First-principles data

When Ba2Au4Zn3In in P-4m2 is calculated with r2SCAN, the C11 is 91.0 GPa, the C12 is 38.8 GPa, the C13 is 58.7 GPa, the C33 is 81.1 GPa, the C44 is 21.0 GPa and the C66 is 4.4 GPa.

We ran r2SCAN on cubic CoNiIrGa in F-43m, #216 and found that its ⟨q_Bader⟩(Co) is 0.23 e, its ⟨q_Bader⟩(Ni) is 0.20 e, its ⟨q_Bader⟩(Ir) is -1.03 e and its ⟨q_Bader⟩(Ga) is 0.60 e.